Simulation summary

- tetragonal Li₂SrGeTe₄ in I4̄2m, No. 121: r²SCAN+rVV10 total spin moment 0.00 μB/formula unit
- spinel CdAl₂O₄: r²SCAN total magnetization per formula unit 0.00 μB
- monoclinic AgMg₂₃Cd₇GaO₃₂ in Cm, No. 8: r²SCANh total magnetic moment 0.00 μB per formula unit
- Ca3LaBi3 in R3c: r²SCAN+rVV10 magnetic moment 0.00 μB per formula unit
- Cs3AuPb4 in P-4m2: r²SCAN+rVV10 net magnetic moment 0.00 μB/formula unit
- monoclinic MnRh₂Ni₆ in C2/m, No. 12: TM net moment 7.24 μB/formula unit
- full-Heusler Co₂FeSi: WC net magnetic moment 5.19 μB per formula unit
- tetragonal ZnSnP₂ in P4̄m2, No. 115: r²SCAN total spin moment 0.00 μB per formula unit